Simulation summary

Formula; Symmetry; experiment; Theory; Result
PdPtF6; R-3; -; r2SCAN meta-GGA; "rigidity modulus 22 GPa; Young's modulus 56 GPa"
MgNiPdSn; F-43m; -; r2SCAN meta-GGA; "rigidity modulus 42.7 GPa; Young's modulus 115 GPa; negative ratio of transverse to axial strain 0.35; crystal density 8.21 g/cm3; bulk modulus B 127 GPa; universal anisotropy index (5G_V/G_R + K_V/K_R − 6) 2.3"
MgFeGe2O6; C2/c; -; r2SCAN+U; "rigidity modulus 63 GPa; Young's modulus 161 GPa"
K2AuGa; P4/nmm; -; r2SCAN+rVV10; "rigidity modulus 7 GPa; Young's modulus 17 GPa"
SrAuGa2Al; Imm2; -; r2SCAN meta-GGA; "rigidity modulus 38.6 GPa; Young's modulus 98.1 GPa; negative ratio of transverse to axial strain 0.27; crystal density 7.14 g/cm3; bulk modulus B 70.8 GPa; universal anisotropy index (5G_V/G_R + K_V/K_R − 6) 0.31"
(NO)(BF4); P212121; -; r2SCAN+rVV10; "rigidity modulus 10 GPa; Young's modulus 25 GPa"
AlNbO4; C2/m; -; r2SCAN meta-GGA; "rigidity modulus 73.8 GPa; Young's modulus 196 GPa; negative ratio of transverse to axial strain 0.33; crystal density 4.32 g/cm3; bulk modulus B 193 GPa; universal anisotropy index (5G_V/G_R + K_V/K_R − 6) 0.27"
Cs2KVF6; R-3m; Cs2KVF6 (elpasolite, Fm-3m): density 4.2 g/cm³ (powder); r2SCAN+U; "rigidity modulus 19.2 GPa; Young's modulus 49.8 GPa; negative ratio of transverse to axial strain 0.29; crystal density 4.22 g/cm3; bulk modulus B 40.0 GPa; universal anisotropy index (5G_V/G_R + K_V/K_R − 6) 0.36"
SrNi2Sn2O7; I4/mmm; -; r2SCAN+U; "rigidity modulus 87.3 GPa; Young's modulus 223 GPa; negative ratio of transverse to axial strain 0.28; crystal density 6.44 g/cm3; bulk modulus B 167 GPa; universal anisotropy index (5G_V/G_R + K_V/K_R − 6) 0.15"
Ta4Sb7Se17; P3; -; r2SCAN+D4; "rigidity modulus 11 GPa; Young's modulus 30 GPa"
Sc2Pd; Fd-3m; -; r2SCAN meta-GGA; "rigidity modulus 33.5 GPa; Young's modulus 89.9 GPa; negative ratio of transverse to axial strain 0.34; crystal density 5.41 g/cm3; bulk modulus B 95.0 GPa; universal anisotropy index (5G_V/G_R + K_V/K_R − 6) 0.00"
NaCd2GaS4; I-42m; -; r2SCAN meta-GGA; "rigidity modulus 15.6 GPa; Young's modulus 42.3 GPa; negative ratio of transverse to axial strain 0.36; crystal density 3.82 g/cm3; bulk modulus B 48.5 GPa; universal anisotropy index (5G_V/G_R + K_V/K_R − 6) 2.1"
ZrPdSn; F-43m; density 8.32 g/cm³ (AgAsMg type, powder, X-ray density); r2SCAN meta-GGA; "rigidity modulus 61.8 GPa; Young's modulus 160 GPa; negative ratio of transverse to axial strain 0.29; crystal density 8.18 g/cm3; bulk modulus B 129 GPa; universal anisotropy index (5G_V/G_R + K_V/K_R − 6) 0.10"
FrTiBr3; C2/m; -; r2SCAN+U+rVV10; "rigidity modulus 8.8 GPa; Young's modulus 22.7 GPa; negative ratio of transverse to axial strain 0.29; crystal density 5.13 g/cm3; bulk modulus B 18.2 GPa; universal anisotropy index (5G_V/G_R + K_V/K_R − 6) 1.3"
UCo2Ga; P63/mmc; -; r2SCAN meta-GGA; "rigidity modulus 52 GPa; Young's modulus 134 GPa"
L10 CuAu; -; CuAu (fcc, Fm-3m): Young's modulus 102.97 GPa (polycrystal); r2SCAN meta-GGA; "rigidity modulus 28 GPa; Young's modulus 80 GPa"
Y8ZnIn3; P63mc; -; r2SCAN meta-GGA; "rigidity modulus 26.7 GPa; Young's modulus 69.1 GPa; negative ratio of transverse to axial strain 0.29; crystal density 5.55 g/cm3; bulk modulus B 55.4 GPa; universal anisotropy index (5G_V/G_R + K_V/K_R − 6) 0.32"
NaBeAs; P63/mmc; density 3.16 g/cm³ (Ni2In type, directly measured density); r2SCAN meta-GGA; "rigidity modulus 37.6 GPa; Young's modulus 89.4 GPa; negative ratio of transverse to axial strain 0.19; crystal density 3.17 g/cm3; bulk modulus B 41.1 GPa; universal anisotropy index (5G_V/G_R + K_V/K_R − 6) 2.2"
Lu3AlO6; Ia-3; -; r2SCAN meta-GGA; "rigidity modulus 80 GPa; Young's modulus 207 GPa"
Tl4GeS4; Cc; -; r2SCAN meta-GGA; "rigidity modulus 6 GPa; Young's modulus 15 GPa"
Cs2RbAg2GaS4; P21/c; -; r2SCAN+rVV10; "rigidity modulus 7 GPa; Young's modulus 19 GPa"
Ti3GeN; Cmcm; -; r2SCAN meta-GGA; "rigidity modulus 107 GPa; Young's modulus 267 GPa"
YMn4Ga4Al4; I4/mmm; -; r2SCAN meta-GGA; "rigidity modulus 62 GPa; Young's modulus 150 GPa"
PtSiSb; Pbca; -; r2SCAN+rVV10; "rigidity modulus 88 GPa; Young's modulus 218 GPa"